formula & space group & system & functional & remark & electron-phonon interaction constant lambda & electron MFP at 300 K [nm] \\
\hline
Nb2CSi & Imm2 & - & DFT (PBEsol) & doubtful: the cells may differ in a second way, such as a distortion that only some of them made, so their differences needn't come from the stated change & 0.495 & 3.136 \\
WMoPtNi & Pmmm & - & r2SCAN meta-GGA & - & 0.526 & 5.159 \\
VTa3C2Si2 & Pm & - & r2SCAN meta-GGA & - & 0.653 & 4.077 \\
IrLiIn2 & Fm-3m & - & r2SCAN meta-GGA & - & 0.409 & 11.59 \\
Sc4As3Se & Cmmm & on the lattice of Sc4As3S & r2SCAN meta-GGA & - & 0.170 & 15.54 \\
fcc yttrium(II) hydride & - & - & r2SCAN meta-GGA & - & 0.306 & 9.456 \\
PtZnTiMg & F-43m & - & r2SCAN meta-GGA & - & 0.475 & 8.728 \\
Pt2W & Cmcm & - & r2SCAN meta-GGA & - & 0.366 & 9.207 \\